Calculated properties

1. CaPtAg (Cmcm, No. 63): r2SCAN volume of the conventional unit cell (12 atoms) 249.0 Å³
2. Ba2CaCl6 (Immm, No. 71): r²SCAN+rVV10 volume of the unit cell (Z = 2) 534.4 Å³